{"formula": "Rh2PdSi3", "sg": "P21/c", "xc": "r²SCAN", "total magnetic moment [μB/formula unit]": 0.00}
{"formula": "Sc2Ni2Ge3", "sg": "Cmcm", "xc": "r²SCAN", "magnetic moment [μB per formula unit]": 0.00}
{"formula": "ZnFe2Se4", "sg": "Fd-3m", "xc": "LDA", "remark": "another spin order may be lower", "net magnetic moment [μB per formula unit]": 2.08}
{"formula": "Li2PtGa", "sg": "F-43m", "xc": "r²SCAN", "net magnetic moment [μB/formula unit]": 0.00}
{"formula": "NaMnVF6", "sg": "P312", "xc": "EV93", "remark": "another spin order may be lower", "total spin moment [μB per formula unit]": 7.00}
{"formula": "V2FeCo", "sg": "P4/mmm", "xc": "BLYP+SOC", "magnetic moment per formula unit [μB]": 2.54}
{"formula": "Sc2Mn3Cd4", "sg": "Fmmm", "xc": "GGA-PBEsol", "remark": "doubtful: it relaxed to a cell whose proportions differ from the given one's by over 8%; another spin order may be lower", "net magnetic moment per formula unit [μB]": 2.13}
{"formula": "Cd3MnTe4", "sg": "Pmm2", "xc": "HSE", "total magnetic moment [μB/formula unit]": 0.00}
{"formula": "BaFe2Se3", "sg": "Pnma", "xc": "vdW-DF-cx", "remark": "in its own antiferromagnetic order", "net magnetic moment [μB/formula unit]": 0.00}
{"formula": "Cd2GeTe4", "sg": "I-4", "xc": "r²SCANh", "net magnetic moment [μB per formula unit]": 0.00}
{"formula": "SrCo3Ru4O12", "sg": "Im-3", "xc": "PBE+U", "remark": "another spin order may be lower", "magnetic moment [μB per formula unit]": 1.0}
{"formula": "TmNiC2", "sg": "Amm2", "xc": "r²SCAN", "remark": "4f moments left out", "net magnetic moment [μB/formula unit]": 0.00}
{"formula": "HoRu2Si2", "sg": "I4/mmm", "xc": "r²SCAN", "remark": "4f moments left out", "magnetic moment [μB/formula unit]": 0.00}
{"formula": "CoRuNi2Si2", "sg": "Pmn21", "xc": "HSE", "remark": "another spin order may be lower", "net moment [μB/formula unit]": 1.63}
{"formula": "Co3Ge2S2", "sg": "R-3m", "xc": "AM05", "total spin moment per formula unit [μB]": 0.13}
{"formula": "NiCu10ZnGe4", "sg": "P21/m", "xc": "HSE", "total magnetic moment [μB/formula unit]": 0.00}